First-principles data

crystal  symmetry  method  remark  result  lab value
CdS  No. 154  rev-vdW-DF2  -  formation energy per atom -0.68 eV atom⁻¹  CdS (P63mc): formation enthalpy -144 kJ/mol (298 K)
Sn3Pt12Sc  No. 123  DFT-r2SCAN  -  average volume per atom 16.2 Å³/atom  -
AlMgSi10BO24  No. 1  DFT-r2SCAN  -  theoretical density 1.58 g/cm³; E_hull (compound itself excluded from the hull) 109 meV atom⁻¹; E_coh 6.33 eV atom⁻¹  -
C7H12ClNO6  No. 2  DFT-r2SCAN  -  electronic band gap at the r2SCAN level without SOC 3.25 eV  -
ScTeS  No. 63  r²SCAN+rVV10  metallic, and in good metals electrons carry most of the heat  electronic thermal conductivity at 300 K from the Wiedemann–Franz law (r2SCAN) 20 W/mK; ratio of bulk modulus to shear modulus 2.05; speed of sound (longitudinal) 4.38 km s⁻¹; transverse sound velocity 2.38 km s⁻¹; mean acoustic wave velocity 2.66 km s⁻¹; Debye characteristic temperature 271 K; minimum phonon thermal conductivity 0.60 W/mK  -
CrMnOF2  No. 4  r²SCAN+U  -  max. atomic moment 4.23 μ_B; Js 0.00 T; E(lowest non-FM order) − E(FM) -91 meV per magnetic atom  -
ScSb(100)/BeSe(100) interface  -  r²SCAN+rVV10  this method failed a lab check: work of separation  work of separation 0.572 J/m2  -
Rb2CrAs2  Ibam  r²SCAN+rVV10  -  ħω_p 1.76 eV; vF,rms 2.29 ×10⁵ m/s; product of electrical resistivity ρ and carrier mean free path λ 42.5 ×10⁻¹⁶ Ω m²; lowest free-carrier plasma energy 0.73 eV; largest intraband plasma frequency 2.86 eV; resistivity–mean free path product along the best axis 19.2 ×10⁻¹⁶ Ω m²  -